| Compound | Space group | Functional | Result |
|---|---|---|---|
| LiTl2GaF6 | Fm-3m, #225 | DFT-r2SCAN | electric field gradient (EFG) V_zz at lithium nuclei 0.00 ×10²¹ V/m²; electric field gradient (EFG) V_zz at thallium nuclei 0.00 ×10²¹ V/m²; electric field gradient (EFG) V_zz at gallium nuclei 0.00 ×10²¹ V/m²; electric field gradient (EFG) V_zz at fluorine nuclei 9.11 ×10²¹ V/m²; quadrupole asymmetry parameter for fluorine 0.00 |
| C30H24CuN6O10S2 | P-1, #2 | r2SCAN+rVV10 shifted to the HSE06 gap | static index of refraction (electronic only) 1.83; high-frequency dielectric constant ε_∞ 3.34; refractive index n (λ = 589 nm) 1.91; optical birefringence (λ → ∞) 0.316; birefringence at 589 nm 0.394; direct absorption onset at α = 1 μm⁻¹ 3.87 eV |